| crystal | symmetry | system | method | remark | result |
|---|---|---|---|---|---|
| Cr2Te3 (chromium telluride) | P-31c, trigonal | (0001) face, terminated by half a plane of Cr over 3 Te | r2SCAN meta-GGA | - | moment within spheres of topmost atoms (Cr) 3.75 μB |
| monoclinic SrBi2O4(100)/cubic AlP(110) junction | - | - | r2SCAN+rVV10 | - | work of separation 0.614 J/m²; shortest distance across 1.80 Å; interface dipole -2.20 eV |
| Li2VO3(OH) | P21 | - | r2SCAN+rVV10 | - | energy of formation -2.2 eV per atom |
| CaITeTl | R3m, rhombohedral | - | HSE06 hybrid DFT | - | calculated band gap 2.6 eV |
| NbAu2 intermetallic | I4/mmm, tetragonal | - | r2SCAN meta-GGA | - | bulk modulus 171 GPa |
| Ag4OF2 | C2/m | - | r2SCAN meta-GGA | - | energy of formation -0.7 eV per atom |
| trirutile O6Sb2Zn | - | - | r2SCAN meta-GGA | - | shear modulus 96 GPa; Young's modulus 249 GPa |
| WMoIr2Co4 intermetallic | Amm2, orthorhombic | (001) biaxial strain, ε = +1% | MGGAC | - | density of states within about 0.2 eV of the Fermi level 0.496 states/eV per atom; spin polarisation near the Fermi level 30.06 %; largest spin moment on one atom 1.380 μB |
| GaTeSiAs | - | sheet, two layers, turned 180°, Te over Si | r2SCAN+D3(BJ) | doubtful | ionization potential 5.5 eV |
| defect chalcopyrite CdGa2Se4 | I-4, tetragonal | 300 K | r2SCAN+rVV10 | - | lattice thermal conductivity within one 100 nm grain (a) 2.4 W/(m K); lattice thermal conductivity within one 100 nm grain (b) 2.4 W/(m K); lattice thermal conductivity within one 100 nm grain (c) 2.7 W/(m K) |
| Al6AsN3P2 | Pm, monoclinic | - | SevenNet-0 (machine-learned potential) | - | energy of formation -0.7 eV per atom |
| Cu2Al2SeSTe2 | C2 | +3% uniaxial strain along [010] | optB88-vdW | - | volume 25 Å³ per atom |